First-principles data

monoclinic YCuS2 (P21/c, no. 14) was studied in HSE06, where its computed bandgap equals 2.25 eV.